DFT results

Within r²SCAN+rVV10 with HSE06 band edges, Tm on W's site in 2H-WS2 (P63/mmc) (remark: further charges may be stable; 4f levels left out) is found to have a (0/−) CTL above the VBM of 0.22 eV and a (0/−) CTL below the CBM of 1.44 eV.
Within PBE0, Ca on Al's site next to Mg on Al's site in α-Al2O3 (R-3c) is found to have a (0/−) CTL above the VBM of 1.66 eV and a (−/2−) CTL above the VBM of 2.17 eV.
Pt_Ba in Ba4PtTi2O10 (Cmce) (site 8f at 0 0.23 0.1) was studied in DD-RSH-CAM, where its (+/0) CTL above the VBM equals 1.66 eV, its (+/0) CTL below the CBM equals 3.50 eV, its (0/2−) CTL above the VBM equals 3.14 eV and its (0/2−) CTL below the CBM equals 2.01 eV.
Within DD-RSH-CAM, N_O in Mg5(BO3)3F (Pnma) (site 8d at 0.05 0.55 0.74) is found to have a (0/−) CTL above the VBM of 4.86 eV and a (0/−) CTL below the CBM of 4.99 eV.
Within HSE06 hybrid DFT, the Cl_O–Ti_Ga complex in beta-Ga2O3 is found to have a (2+/+) CTL above the VBM of 2.89 eV and a (2+/+) CTL below the CBM of 1.29 eV.
Within HSE06 hybrid DFT, H_i in Li4InAsO6 (C2) is found to have a (+/−) CTL above the VBM of 3.74 eV and a (+/−) CTL below the CBM of 1.15 eV.
Within HSE06 hybrid DFT, In vacancy in In3GaO6 (R-3) is found to have a (+/0) CTL above the VBM of 1.28 eV and a (+/0) CTL below the CBM of 1.72 eV.
Al_Ge in K2GeSe3 (P-1) was studied in r²SCAN+rVV10 with HSE06 band edges (remark: further charges may be stable), where its (0/−) CTL above the VBM equals 1.22 eV and its (0/−) CTL below the CBM equals 1.44 eV.
Within r²SCAN with HSE06 band edges, Sn_Bi in Sr2BiScO6 (P2_1/c) is found to have a (0/−) CTL above the VBM of 1.00 eV and a (0/−) CTL below the CBM of 2.71 eV.
Within HSE06 hybrid DFT, Li_i in Li3DySb2 (P-3m1) (remark: 4f levels left out) is found to have a (+/0) CTL above the VBM of 0.12 eV and a (+/0) CTL below the CBM of 0.00 eV.
Within r²SCAN with HSE06 band edges, Va_N in chalcopyrite BeSiN2 is found to have a (3+/2+) CTL above the VBM of 0.85 eV, a (3+/2+) CTL below the CBM of 4.02 eV, a (2+/+) CTL above the VBM of 0.88 eV, a (2+/+) CTL below the CBM of 3.99 eV, a (+/0) CTL above the VBM of 4.63 eV and a (+/0) CTL below the CBM of 0.24 eV.
Within r²SCAN with HSE06 band edges, N vacancy in Mg3BN3 (P63/mmc) (site 2c at 1/3 2/3 0.25) (remark: further charges may be stable) is found to have a (2+/+) CTL above the VBM of 0.35 eV, a (2+/+) CTL below the CBM of 2.18 eV and a (+/0) CTL below the CBM of 0.07 eV.
Within HSE06 hybrid DFT, Hf_Pr in Pr2(HPO3)3·H2O (P2_1/c) (site 4e at 0.09 0.21 0.46) (remark: 4f levels left out) is found to have a (+/−) CTL above the VBM of 5.17 eV, a (+/−) CTL below the CBM of 2.25 eV, a (−/3−) CTL above the VBM of 6.20 eV and a (−/3−) CTL below the CBM of 1.23 eV.
Within r²SCAN with HSE06 band edges, Dy_La in La3GaO6 (Cmc2_1) (site 8b at 0.19 0.39 0.04) (remark: further charges may be stable; 4f levels left out) is found to have a (2+/+) CTL above the VBM of 0.71 eV, a (2+/+) CTL below the CBM of 4.77 eV, a (+/0) CTL above the VBM of 0.80 eV and a (+/0) CTL below the CBM of 4.68 eV.
Within HSE06 hybrid DFT, interstitial Li in Th2O(PO4)2 (Cmce) (remark: further charges may be stable) is found to have a (+/0) CTL above the VBM of 6.02 eV and a (+/0) CTL below the CBM of 0.93 eV.
Within r²SCAN+rVV10 with HSE06 band edges, Li on Cd's site in Cd4TeSeS2 (I-42m) is found to have a (0/−) CTL above the VBM of 0.09 eV and a (0/−) CTL below the CBM of 1.50 eV.